DFT results

BaCa2As2 (P-3m1); r2SCAN+rVV10 (remark: without LO-TO splitting); highest Γ-point phonon frequency: 211 cm⁻¹
Heusler ScCu2In (Fm-3m); PET-OMat-S (machine-learned potential) (remark: without LO-TO splitting); highest Γ-point phonon frequency: 223 cm⁻¹